Calculated properties

| crystal | space group | theory | remark | result |
|---|---|---|---|---|
| Li2TaSbN4 | C2/m, monoclinic | MACE-MPA-0 (machine-learned potential) | - | volume of the conventional unit cell (Z = 2) 180.3 Å³; volume per atom 11.27 Å³ |
| Pt3Cd | Pm-3m | DFT-PBEsol | - | volume of the conventional unit cell (Z = 1) 62.92 Å³ |
| Li4CuAl4Si3 | P-43m, cubic | DFT-r2SCAN | - | volume of the conventional unit cell (Z = 1) 203.8 Å³; volume per atom 16.98 Å³ |
| MnCo | Pm-3m, cubic | DFT-r2SCAN | - | unit cell volume (2 atoms) 22.94 Å³; volume per atom 11.47 Å³ |
| SrHgI | R-3m | DFT-r2SCAN | - | unit-cell volume (hexagonal axes) 705.4 Å³; number of atoms in the cell 18; volume per atom 39.19 Å³ |
| Fe3Rh4Sn | Im-3m, cubic | DFT-r2SCAN | - | unit-cell volume 226.1 Å³; number of formula units Z 2; volume per atom 14.13 Å³ |
| ZrTaSnTe6 | P3m1 | HSE06+D3(BJ) | - | unit cell volume 245.5 Å³; number of atoms in the cell 9 |
| LaGaSe2 | P21, monoclinic | DFT-HSE06 | - | volume of the unit cell 200.3 Å³; number of atoms in the cell 8 |
| α-PbO2-type SnO2 | Pbcn, orthorhombic | DFT-r2SCAN | - | volume of the conventional unit cell (12 atoms) 143.1 Å³; volume per atom 11.92 Å³ |
| BaZn2Sb2 | Pnma | DFT-r2SCAN | - | cell volume (Z = 4) 558.2 Å³ |
| LuTaO4 | P-4m2 | SevenNet-l3i5 (machine-learned potential) | - | unit cell volume 66.96 Å³; number of atoms in the cell 6 |
| W5Ta4 | C2/m | DFT-r2SCAN | - | unit cell volume (18 atoms) 300.6 Å³; volume per atom 16.70 Å³ |
| NiGa2O4 | Imma | r²SCAN+U | - | unit cell volume 282.5 Å³; number of atoms in the cell 28 |
| Ca2AlVO6 | C2/m, monoclinic | DFT-r2SCAN | - | conventional cell volume 205.2 Å³; number of formula units Z 2; volume per atom 10.26 Å³ |
| Ir2PtNiAl4 | P4mm, tetragonal | DFT-r2SCAN | - | unit-cell volume (8 atoms) 106.1 Å³ |
| GeSiO4 | I-4 | rigid-ion Morse (force field) | doubtful | unit-cell volume (12 atoms) 226.4 Å³; volume per atom 18.86 Å³ |